Calculated properties

Calculations on CsAgC2 (space group P42/mmc) with r2SCAN meta-GGA yield an average net Bader charge per Cs atom of 0.84 e, an average net Bader charge per Ag atom of 0.28 e and an average net Bader charge per C atom of -0.56 e.